DFT results

With r²SCAN, we obtain for AgPtHf4 (space group P4/mmm) a 5d-projected electron count per Hf site in the occupied bands of 3.0, a centre of gravity of the occupied Hf 5d states with respect to the Fermi energy of -1.95 eV, a 5d-projected electron count per Pt site in the occupied bands of 8.9, a centre of gravity of the occupied Pt 5d states with respect to the Fermi energy of -4.22 eV, a 4d-projected electron count per Ag site in the occupied bands of 9.7 and a centre of gravity of the occupied Ag 4d states with respect to the Fermi energy of -5.46 eV.